{"compound": "NaAgGa2O4", "space_group": "I-4, No. 82", "method": "r²SCAN", "volume of the conventional unit cell (16 atoms) [Å³]": 212.0}
{"compound": "zinc titanium nitride (ZnTiN2)", "space_group": "P6_3mc, No. 186", "method": "r²SCAN", "cell volume [Å³]": 84.80, "number of formula units Z": 2, "volume per atom [Å³]": 10.60}
{"compound": "LaYCu2Si2", "space_group": "P-3m1", "method": "PET-MAD-S 1.6 (machine-learned potential)", "volume of the unit cell [Å³]": 120.5, "number of formula units Z": 1, "volume per atom [Å³]": 20.08}
{"compound": "ZrSn3Se8", "space_group": "P-3m1, No. 164", "method": "rev-vdW-DF2", "unit-cell volume [Å³]": 312.7, "number of formula units Z": 1, "volume per atom [Å³]": 26.05}
{"compound": "RbAg2AuS2", "space_group": "C2/c, No. 15", "method": "r²SCAN", "unit-cell volume (Z = 4) [Å³]": 681.3}
{"compound": "wurtzite-derived BeCN2", "method": "r²SCAN+rVV10", "unit-cell volume [Å³]": 97.92, "number of formula units Z": 4, "volume per atom [Å³]": 6.120}
{"compound": "BeHgS2", "space_group": "P-4m2, No. 115", "method": "PBEsol", "unit cell volume (4 atoms) [Å³]": 76.48}
{"compound": "Hg2ZnTe3", "space_group": "Imm2, No. 44", "method": "Stillinger-Weber (force field)", "cell volume (Z = 2) [Å³]": 381.8}
{"compound": "Al4N3As", "space_group": "P3m1, No. 156", "method": "r²SCAN+D3(BJ)", "remark": "doubtful: the cell may not be fully relaxed", "volume of the conventional unit cell (16 atoms) [Å³]": 307.0}
{"compound": "bismuth selenoiodide (BiSeI)", "space_group": "Pnma, No. 62", "method": "r²SCAN", "volume of the conventional unit cell [Å³]": 420.8, "number of atoms in the cell": 12}
{"compound": "CaPd5Si", "space_group": "P4/mmm, No. 123", "method": "r²SCAN", "unit-cell volume [Å³]": 114.0, "number of atoms in the cell": 7}
{"compound": "Cu3PSe4", "space_group": "P-43m", "method": "PET-OMAD-S (machine-learned potential)", "cell volume [Å³]": 160.2, "number of formula units Z": 1}
{"compound": "Sc2Ga2AlN5", "space_group": "R3m, No. 160", "method": "PET-OMat-S (machine-learned potential)", "unit cell volume (hexagonal axes) [Å³]": 381.5, "number of atoms in the cell": 30}
{"compound": "Ca2BeSi2O7", "space_group": "P-421m", "method": "r²SCAN", "unit cell volume (Z = 2) [Å³]": 273.8}
{"compound": "RhCoAl", "space_group": "Fmmm, No. 69", "method": "PBEsol", "volume of the conventional unit cell [Å³]": 333.0, "number of formula units Z": 8}
{"compound": "Mg2ZrRh4In", "space_group": "P4/mmm, No. 123", "method": "rVV10", "unit-cell volume [Å³]": 132.4, "number of atoms in the cell": 8, "volume per atom [Å³]": 16.55}